formula	space group	method	total spin moment per formula unit [μB]
monoclinic AgCrP2Se6	C2, monoclinic	r²SCAN+rVV10	3.0